Pd7Ga3 (C2/m), (1 1 -2) surface by r2SCAN meta-GGA (remark: on (11−2), next to Pd) => barrier to splitting adsorbed H2S in r2SCAN 0.18 eV, energy of H2S's fragments side by side in r2SCAN -1.48 eV, transition-state energy for splitting H2S in r2SCAN -0.576 eV